DFT results

| Formula | Space group | Theory | Magnon bandwidth [meV] |
|---|---|---|---|
| ScLa2Ge2 | P4/mbm, #127 | r²SCAN | 80 |
| Mn4CoRu | Cmmm | r²SCAN | 366 |
| Rb2IrBr2Cl4 | I4/mmm | r²SCAN | 167 |
| CoMnTi2 | Fm-3m, #225 | r²SCAN | 261 |
| Co2PbTlBr8 | R-3, #148 | r²SCAN | 14 |
| Ni(NH3)2Cl2 | C2/m | r2SCAN+U+rVV10 | 17 |
| ZrSc4 | I4/m, #87 | r²SCAN | 327 |
| Al2IrFe | Fm-3m, #225 | r²SCAN | 219 |